First-principles data

With r²SCAN, we obtain for monoclinic VTaO5 (P2_1/m) a unit cell volume (14 atoms) of 180.7 Å³ and a volume per atom of 12.91 Å³.
Calculations on tetragonal AgBSnO4 (I-4) with MS-PBEl yield a cell volume V (14 atoms) of 192.8 Å³.
Calculations on CaBe2N2 (I4/mcm) with r2SCAN+rVV10 yield a cell volume V (Z = 8) of 420.8 Å³ and a volume per atom of 10.52 Å³.
With GGA-PBE, we obtain for tetragonal VCs3O4 (I-42m) a conventional cell volume of 401.6 Å³, a number of formula units Z of 2 and a volume per atom of 25.10 Å³.
Calculations on ZnInMoF6 (P312) with r2SCAN+U yield a unit cell volume (Z = 1) of 154.1 Å³.
Calculations on rhombohedral Cs3CI2 (R-3c) with r²SCAN yield a cell volume (hexagonal axes, Z = 12) of 3654 Å³ and a volume per atom of 50.75 Å³.
Calculations on Cu8In3Sn (R3m) with r2SCAN+SOC yield a volume of the unit cell (hexagonal axes, 36 atoms) of 530.7 Å³ and a volume per atom of 14.74 Å³.
Calculations on rhombohedral Sn2K2O3 with r²SCAN yield a cell volume V (hexagonal axes, 21 atoms) of 446.7 Å³ and a volume per atom of 21.27 Å³.
Calculations on trigonal Al4YC4 (P-3m1) with r²SCAN yield a volume of the unit cell (9 atoms) of 111.9 Å³.
With r2SCANh, we obtain for triclinic Mo6AuLa3O24 (P1) a unit cell volume (34 atoms) of 518.8 Å³ and a volume per atom of 15.26 Å³.
With SevenNet-0 (machine-learned potential), we obtain for Sr2ZrTiO6 (P4mm) a cell volume V (10 atoms) of 137.2 Å³ and a volume per atom of 13.72 Å³.
Calculations on Ti2NbSi2 (P4/mbm) with r²SCAN yield a unit cell volume of 153.5 Å³ and a number of atoms in the cell of 10.